DFT results

Compound  Symmetry  Theory  Result
KGe3As3  #62  r²SCAN+rVV10  unit cell volume 709.2 Å³; number of formula units Z 4
CoIr2Pt2Al4  I4/mmm  r2SCAN meta-GGA  cell volume V 241.0 Å³; number of formula units Z 2
YCo4Al8  #139  PET-OMat-S (machine-learned potential)  cell volume 370.8 Å³; number of formula units Z 2
RbTaO3  Pm-3m  r²SCAN+rVV10  unit cell volume 65.20 Å³; number of formula units Z 1